DFT results

According to r2SCAN meta-GGA, SrMgZn2Al2 (P-3m1, No. 164) has an average partial charge on strontium by Bader partitioning of 1.33 e, an average partial charge on magnesium by Bader partitioning of 1.56 e, an average partial charge on zinc by Bader partitioning of -1.51 e and an average partial charge on aluminum by Bader partitioning of 0.07 e. According to r2SCAN+rVV10, C10H6Cl2O2 (P2_12_12_1, No. 19) has an average partial charge on carbon by Bader partitioning of 0.13 e, an average partial charge on hydrogen by Bader partitioning of 0.25 e, an average partial charge on oxygen by Bader partitioning of -1.19 e and an average partial charge on chlorine by Bader partitioning of -0.24 e. At the r2SCAN meta-GGA level, Mg2RhPd (P4/mmm, No. 123) shows an average partial charge on magnesium by Bader partitioning of 1.58 e, an average partial charge on rhodium by Bader partitioning of -1.75 e and an average partial charge on palladium by Bader partitioning of -1.42 e. According to r2SCAN+rVV10, NaTl4Br5 (Immm, No. 71) has an average partial charge on sodium by Bader partitioning of 0.88 e, an average partial charge on thallium by Bader partitioning of 0.66 e and an average partial charge on bromine by Bader partitioning of -0.71 e. According to r2SCAN meta-GGA, ScCoSn4 (I4/mcm, No. 140) has an average partial charge on scandium by Bader partitioning of 1.44 e, an average partial charge on cobalt by Bader partitioning of -0.48 e and an average partial charge on tin by Bader partitioning of -0.24 e. According to r2SCAN meta-GGA, MnCr2Se4 (Fd-3m) has an average partial charge on manganese by Bader partitioning of 1.15 e, an average partial charge on chromium by Bader partitioning of 1.28 e and an average partial charge on selenium by Bader partitioning of -0.93 e. At the r2SCAN+U level, KMnAs2O7 (P-1, No. 2) shows an average partial charge on potassium by Bader partitioning of 0.90 e, an average partial charge on manganese by Bader partitioning of 1.95 e, an average partial charge on arsenic by Bader partitioning of 2.81 e and an average partial charge on oxygen by Bader partitioning of -1.21 e. According to r2SCAN meta-GGA, Pd3Zn2Si (Cmmm, No. 65) has an average partial charge on palladium by Bader partitioning of -0.55 e, an average partial charge on zinc by Bader partitioning of 0.48 e and an average partial charge on silicon by Bader partitioning of 0.69 e. At the r2SCAN meta-GGA level, Al6C3N2 (R-3m, No. 166) shows an average partial charge on aluminum by Bader partitioning of 2.41 e, an average partial charge on carbon by Bader partitioning of -3.17 e and an average partial charge on nitrogen by Bader partitioning of -2.47 e. At the r2SCAN meta-GGA level, CsRb3Zn2H8 (P-3m1) shows an average partial charge on cesium by Bader partitioning of 0.81 e, an average partial charge on rubidium by Bader partitioning of 0.82 e, an average partial charge on zinc by Bader partitioning of 0.59 e and an average partial charge on hydrogen by Bader partitioning of -0.56 e. According to r2SCAN+U, Li4SrCu3F12 (Im-3, No. 204) has an average partial charge on lithium by Bader partitioning of 0.91 e, an average partial charge on strontium by Bader partitioning of 1.73 e, an average partial charge on copper by Bader partitioning of 1.40 e and an average partial charge on fluorine by Bader partitioning of -0.80 e. According to r2SCAN meta-GGA, La2MgNi3Sb4 (P-4m2, No. 115) has an average partial charge on lanthanum by Bader partitioning of 1.52 e, an average partial charge on magnesium by Bader partitioning of 1.57 e, an average partial charge on nickel by Bader partitioning of -0.42 e and an average partial charge on antimony by Bader partitioning of -0.83 e. According to r2SCAN meta-GGA, Ce3Am2O10 (C2/m, No. 12) has an average partial charge on cerium by Bader partitioning of 2.40 e, an average partial charge on americium by Bader partitioning of 2.40 e and an average partial charge on oxygen by Bader partitioning of -1.20 e. At the r2SCAN+rVV10 level, Sr2HgBi2 (Cmc2_1, No. 36) shows an average partial charge on strontium by Bader partitioning of 1.39 e, an average partial charge on mercury by Bader partitioning of -0.44 e and an average partial charge on bismuth by Bader partitioning of -1.17 e. At the r2SCAN meta-GGA level, LaGaSn (P3m1, No. 156) shows an average partial charge on lanthanum by Bader partitioning of 1.42 e, an average partial charge on gallium by Bader partitioning of -0.58 e and an average partial charge on tin by Bader partitioning of -0.84 e. At the r2SCAN meta-GGA level, BaLa2Mn6Si6 (I4/mmm, No. 139) shows an average partial charge on barium by Bader partitioning of 1.27 e, an average partial charge on lanthanum by Bader partitioning of 1.48 e, an average partial charge on manganese by Bader partitioning of 0.40 e and an average partial charge on silicon by Bader partitioning of -1.10 e. At the r2SCAN meta-GGA level, BeAsH (Pmc2_1, No. 26) shows an average partial charge on beryllium by Bader partitioning of 1.61 e, an average partial charge on arsenic by Bader partitioning of -0.75 e and an average partial charge on hydrogen by Bader partitioning of -0.86 e. At the r2SCAN meta-GGA level, Pd3Pt2In (P2_1/m, No. 11) shows an average partial charge on palladium by Bader partitioning of -0.08 e, an average partial charge on platinum by Bader partitioning of -0.38 e and an average partial charge on indium by Bader partitioning of 1.00 e. According to r2SCAN meta-GGA, Ag5Sb (Cmmm) has an average partial charge on silver by Bader partitioning of 0.01 e and an average partial charge on antimony by Bader partitioning of -0.03 e. At the r2SCAN meta-GGA level, Cs2Sb2B2O7 (P-3m1, No. 164) shows an average partial charge on cesium by Bader partitioning of 0.86 e, an average partial charge on antimony by Bader partitioning of 1.85 e, an average partial charge on boron by Bader partitioning of 2.44 e and an average partial charge on oxygen by Bader partitioning of -1.47 e. According to r2SCAN meta-GGA, LaPtP (P-6m2) has an average partial charge on lanthanum by Bader partitioning of 1.70 e, an average partial charge on platinum by Bader partitioning of -0.95 e and an average partial charge on phosphorus by Bader partitioning of -0.75 e. At the r2SCAN+rVV10 level, CsPaOBr4 (C2/m, No. 12) shows an average partial charge on cesium by Bader partitioning of 0.84 e, an average partial charge on protactinium by Bader partitioning of 2.70 e, an average partial charge on oxygen by Bader partitioning of -1.14 e and an average partial charge on bromine by Bader partitioning of -0.60 e. At the r2SCAN meta-GGA level, ZnMnScS4 (Imma, No. 74) shows an average partial charge on zinc by Bader partitioning of 1.00 e, an average partial charge on manganese by Bader partitioning of 1.36 e, an average partial charge on scandium by Bader partitioning of 1.88 e and an average partial charge on sulfur by Bader partitioning of -1.06 e. At the r2SCAN meta-GGA level, Sr2Ir2GaSi (P4mm, No. 99) shows an average partial charge on strontium by Bader partitioning of 1.27 e, an average partial charge on iridium by Bader partitioning of -1.32 e, an average partial charge on gallium by Bader partitioning of -0.31 e and an average partial charge on silicon by Bader partitioning of 0.42 e.